stannite CuZn2GaS4 | HSE06 | M_tot 0.00 μB per formula unit
SbSe (R-3m) | rev-vdW-DF2 | net moment per formula unit 0.00 μB
ZrTiCl6 (Fm-3m) | r2SCAN (remark: not the ground state) | magnetic moment 2.0 μB/formula unit
KWCl6 (C2/c) | r2SCAN+U+rVV10 | magnetic moment 0.00 μB/formula unit
RbZn4SiSb2 (P4/mmm) | r2SCAN+rVV10 | total magnetic moment 0.00 μB per formula unit
Eu2AlTaO6 (Fm-3m) | r2SCAN | total magnetic moment 14.0 μB/formula unit
Ag24FeP23S24 (Cm) | r2SCAN | total spin moment 0.00 μB per formula unit
Ni3O4 (Cmmm) | r2SCAN | total spin moment 0.00 μB/formula unit